Computed values

crystal & space group & functional & volume of the unit cell (24 atoms) [Å³] \\
\hline
Na$_2$BaTa$_2$O$_7$ & I4/mmm, tetragonal & DFT (r2SCAN) & 327.4 \\